First-principles data

| Crystal | Space group | Case | Functional | Remark | Result |
|---|---|---|---|---|---|
| CdAuSb | F-43m, no. 216 | electrons | HSE06 with spin–orbit coupling | - | Seebeck coefficient (1e+18 cm⁻³ doping, 600 K) 6 μV/K; Seebeck coefficient (1e+19 cm⁻³ doping, 600 K) 6 μV/K; Seebeck coefficient (1e+20 cm⁻³ doping, 600 K) 6 μV/K; Seebeck coefficient (1e+21 cm⁻³ doping, 600 K) 2 μV/K |
| ZnS | P6_3mc, no. 186 | electrons | r²SCAN with spin–orbit coupling | - | Seebeck coefficient (1e+18 cm⁻³ doping, 600 K) -377 μV/K; Seebeck coefficient (1e+20 cm⁻³ doping, 600 K) -61 μV/K |
| Ca2BaTe3 | P-3m1, no. 164 | holes | r²SCAN with spin–orbit coupling | - | Seebeck coefficient (1e+18 cm⁻³ doping, 600 K) 540 μV/K; Seebeck coefficient (1e+19 cm⁻³ doping, 600 K) 345 μV/K; Seebeck coefficient (1e+20 cm⁻³ doping, 600 K) 168 μV/K |
| Li6Si2O7 | P-42_1m, no. 113 | holes | HSE06 with spin–orbit coupling | The holes are so heavy that they may hop rather than move in bands, which the calculation assumes | Seebeck coefficient (1e+18 cm⁻³ doping, 600 K) 848 μV/K; Seebeck coefficient (1e+19 cm⁻³ doping, 600 K) 650 μV/K; Seebeck coefficient (1e+20 cm⁻³ doping, 600 K) 452 μV/K; Seebeck coefficient (1e+21 cm⁻³ doping, 600 K) 254 μV/K |
| CsBe2BO3F2 | R32, no. 155 | electrons | HSE06 with spin–orbit coupling | - | Seebeck coefficient (1e+18 cm⁻³ doping, 600 K) -496 μV/K; Seebeck coefficient (1e+19 cm⁻³ doping, 600 K) -300 μV/K; Seebeck coefficient (1e+20 cm⁻³ doping, 600 K) -126 μV/K |
| Sn3Mg2O8 | P6_3mc, no. 186 | electrons | HSE06 with spin–orbit coupling | - | Seebeck coefficient (1e+18 cm⁻³ doping, 600 K) -434 μV/K; Seebeck coefficient (1e+19 cm⁻³ doping, 600 K) -241 μV/K; Seebeck coefficient (1e+20 cm⁻³ doping, 600 K) -84 μV/K |
| MgCa2TeO6 | P2_1/c, no. 14 | electrons | r²SCAN with spin–orbit coupling | - | Seebeck coefficient (1e+18 cm⁻³ doping, 600 K) -515 μV/K; Seebeck coefficient (1e+19 cm⁻³ doping, 600 K) -319 μV/K; Seebeck coefficient (1e+20 cm⁻³ doping, 600 K) -141 μV/K; Seebeck coefficient (1e+21 cm⁻³ doping, 600 K) -39 μV/K |
| ordered Sr0.5Ca0.5S | R-3m, no. 166 | electrons | HSE06 with spin–orbit coupling | - | Seebeck coefficient (1e+18 cm⁻³ doping, 600 K) -584 μV/K; Seebeck coefficient (1e+19 cm⁻³ doping, 600 K) -386 μV/K; Seebeck coefficient (1e+20 cm⁻³ doping, 600 K) -198 μV/K; Seebeck coefficient (1e+21 cm⁻³ doping, 600 K) -61 μV/K |
| rhombohedral ZnPrPO | - | holes | r²SCAN with spin–orbit coupling | - | Seebeck coefficient (1e+18 cm⁻³ doping, 600 K) 600 μV/K; Seebeck coefficient (1e+19 cm⁻³ doping, 600 K) 403 μV/K; Seebeck coefficient (1e+20 cm⁻³ doping, 600 K) 210 μV/K; Seebeck coefficient (1e+21 cm⁻³ doping, 600 K) 45 μV/K |
| Zn2TeSe | I-42d | holes | r²SCAN with spin–orbit coupling | - | Seebeck coefficient (1e+18 cm⁻³ doping, 600 K) 579 μV/K; Seebeck coefficient (1e+19 cm⁻³ doping, 600 K) 383 μV/K; Seebeck coefficient (1e+20 cm⁻³ doping, 600 K) 200 μV/K; Seebeck coefficient (1e+21 cm⁻³ doping, 600 K) 73 μV/K |
| SrTeSe2 | Pm, no. 6 | electrons | r²SCAN with spin–orbit coupling | The undoped crystal's own electrons and holes change the coefficient by 10 μV/K or more up to 10¹⁸ per cm³ at 600 K and up to 10¹⁹ at 900 K, and the second set's often at heavier doping and lower temperature too. Those values hang on the gap, and on giving electrons and holes the same relaxation time. r2SCAN usually makes a gap too narrow. HSE06 gives these bands a gap of 0.78 eV | Seebeck coefficient (1e+18 cm⁻³ doping, 600 K) -435 μV/K; Seebeck coefficient (1e+19 cm⁻³ doping, 600 K) -289 μV/K; Seebeck coefficient (1e+20 cm⁻³ doping, 600 K) -140 μV/K; Seebeck coefficient (1e+21 cm⁻³ doping, 600 K) -65 μV/K |
| defect spinel Ti3Zn2O8 | - | electrons | HSE06 with spin–orbit coupling | - | Seebeck coefficient (1e+18 cm⁻³ doping, 600 K) -570 μV/K; Seebeck coefficient (1e+19 cm⁻³ doping, 600 K) -373 μV/K; Seebeck coefficient (1e+20 cm⁻³ doping, 600 K) -186 μV/K |
| AgMgF3 | R-3c | holes | HSE06 with spin–orbit coupling | The holes are so heavy that they may hop rather than move in bands, which the calculation assumes | Seebeck coefficient (1e+18 cm⁻³ doping, 600 K) 920 μV/K; Seebeck coefficient (1e+19 cm⁻³ doping, 600 K) 722 μV/K; Seebeck coefficient (1e+20 cm⁻³ doping, 600 K) 523 μV/K; Seebeck coefficient (1e+21 cm⁻³ doping, 600 K) 325 μV/K |
| ZnCs3H5 | I4/mcm, no. 140 | electrons | HSE06 with spin–orbit coupling | - | Seebeck coefficient (1e+18 cm⁻³ doping, 600 K) -655 μV/K; Seebeck coefficient (1e+19 cm⁻³ doping, 600 K) -457 μV/K; Seebeck coefficient (1e+20 cm⁻³ doping, 600 K) -262 μV/K; Seebeck coefficient (1e+21 cm⁻³ doping, 600 K) -98 μV/K |
| GaCd2CuTe4 | I-42m, no. 121 | holes | HSE06 with spin–orbit coupling | - | Seebeck coefficient (1e+18 cm⁻³ doping, 600 K) 545 μV/K; Seebeck coefficient (1e+19 cm⁻³ doping, 600 K) 350 μV/K; Seebeck coefficient (1e+20 cm⁻³ doping, 600 K) 173 μV/K; Seebeck coefficient (1e+21 cm⁻³ doping, 600 K) 58 μV/K |
| ordered Sr0.75Ca0.25Se | Cmmm, no. 65 | electrons | r²SCAN with spin–orbit coupling | - | Seebeck coefficient (1e+18 cm⁻³ doping, 600 K) -583 μV/K; Seebeck coefficient (1e+19 cm⁻³ doping, 600 K) -386 μV/K; Seebeck coefficient (1e+20 cm⁻³ doping, 600 K) -197 μV/K; Seebeck coefficient (1e+21 cm⁻³ doping, 600 K) -61 μV/K |